Simulation summary

Task: estimate the r2SCAN+rVV10 result for GeTeY2 in R-3m.
Answer: elastic constant (C11) 122 GPa, elastic constant (C12) 33.9 GPa, elastic constant (C13) 42.7 GPa, elastic constant (C33) 111 GPa, elastic constant (C44) 54.7 GPa and elastic constant (C14) 17.2 GPa

Q: What does r2SCAN+rVV10 give for C10H12CuN4O4 in P21/c?
A: The elastic constant (C11) is 21.4 GPa, the elastic constant (C12) is 15.6 GPa, the elastic constant (C13) is 11.8 GPa, the elastic constant (C22) is 24.6 GPa, the elastic constant (C23) is 0.7 GPa and the elastic constant (C33) is 74.3 GPa.

Q: What does r2SCAN give for SrMg5Pd2 in Immm?
A: The elastic constant (C11) is 62.7 GPa, the elastic constant (C12) is 35.9 GPa, the elastic constant (C13) is 34.2 GPa, the elastic constant (C22) is 87.0 GPa, the elastic constant (C23) is 31.8 GPa and the elastic constant (C33) is 62.4 GPa.

Q: What does r2SCAN give for AlCu4Sc5 in P4/mmm?
A: The elastic constant (C11) is 133 GPa, the elastic constant (C12) is 69.5 GPa, the elastic constant (C13) is 75.0 GPa, the elastic constant (C33) is 126 GPa, the elastic constant (C44) is 60.7 GPa and the elastic constant (C66) is 58.6 GPa.

Task: estimate the r2SCAN+rVV10 result for Ca2LaSrTe4 in P2/m.
Answer: elastic constant (C11) 77.5 GPa, elastic constant (C12) 23.3 GPa, elastic constant (C13) 31.9 GPa, elastic constant (C22) 77.6 GPa, elastic constant (C23) 33.6 GPa and elastic constant (C33) 67.4 GPa

Q: What does r2SCAN+U give for Ac3Cr2LiO9 in C2?
A: The elastic constant (C46) is 7.8 GPa.

Q: What does r2SCAN+U give for BaC2NiO6 in R-3?
A: The elastic constant (C11) is 187 GPa, the elastic constant (C12) is 79.0 GPa, the elastic constant (C13) is 62.8 GPa, the elastic constant (C33) is 78.8 GPa, the elastic constant (C44) is 23.9 GPa and the elastic constant (C14) is 16.8 GPa.

Task: estimate the r2SCAN+rVV10 result for HfSe3 in Cmcm (remark: elastically unstable).
Answer: elastic constant (C11) 104 GPa, elastic constant (C12) 7.1 GPa, elastic constant (C13) 18.1 GPa, elastic constant (C22) 47.9 GPa, elastic constant (C23) 14.9 GPa and elastic constant (C33) 139 GPa